Computed values

Sr3Y2Ge3O12 (Ia-3d, no. 230); r2SCAN meta-GGA; isochoric molar heat capacity at 50 K 60 J/(mol K); isochoric molar heat capacity at 100 K 170 J/(mol K); isochoric molar heat capacity at 200 K 314 J/(mol K); isochoric molar heat capacity at 298 K 386 J/(mol K); isochoric molar heat capacity at 600 K 464 J/(mol K); isochoric molar heat capacity at 1000 K 486 J/(mol K)
thiospinel CoRh2S4; r2SCAN meta-GGA; isochoric molar heat capacity at 50 K 21.7 J/(mol K); isochoric molar heat capacity at 100 K 71.4 J/(mol K); isochoric molar heat capacity at 200 K 131.6 J/(mol K); isochoric molar heat capacity at 298 K 152.6 J/(mol K); isochoric molar heat capacity at 600 K 168.7 J/(mol K); isochoric molar heat capacity at 1000 K 172.2 J/(mol K)